{"formula": "ScGaGe2", "sg": "P4/mmm", "xc": "DFT-r2SCAN", "E_above_hull [meV atom⁻¹]": 131, "atomization energy per atom [eV per atom]": 3.99, "density of states at the Fermi level [per eV per atom]": 0.38, "bare electronic specific heat coefficient γ [mJ/(mol K²)]": 3.56, "mass density [g cm⁻³]": 6.10}